Simulation summary

NiUSrBaO<sub>6</sub> (#216) | TM | calculated band gap 0.90 eV
orthorhombic CaSc<sub>2</sub>O<sub>4</sub> (100)/trigonal ZrSe<sub>2</sub> (0001) stack, fit 2 | r2SCAN+rVV10 | work of separation 0.342 J/m² | shortest distance across 2.87 Å | interface dipole -0.607 eV
barium phosphide (Ba<sub>5</sub>P<sub>4</sub>) (#64) | HSE06 + SOC | undoped Seebeck coefficient with scattering by density of states (900 K) 764 μV/K
LiYbAlF6 (P-31c) | DFT (r2SCAN) | calculated least direct gap 0.25 eV | calculated band gap with spin-orbit coupling 0.00 eV
yttrium uranium oxide (Y<sub>6</sub>UO<sub>12</sub>) (#148) | r2SCAN shifted to the HSE06 gap | refractive index at 589 nm (across c) 2.01 | refractive index at 589 nm (along c) 1.96
intermetallic Sc<sub>3</sub>Ru<sub>2</sub>Cu (#123), (110) facet, 4.5 Å thick layer | hybrid DFT (HSE06) | density of states within about 0.2 eV of the Fermi level 0.645 states/eV per atom
intermetallic ZrRuRhPt (#47) | DFT (r2SCAN) | mean Bader basin volume (Zr) 11.6 Å³ | mean Bader basin volume (Ru) 15.9 Å³ | mean Bader basin volume (Rh) 16.0 Å³ | mean Bader basin volume (Pt) 18.5 Å³
intermetallic LaOsAl<sub>4</sub> (#51), +1.2% isotropic strain within the (010) plane | DFT (r2SCAN) | volume 19.7 Å³/atom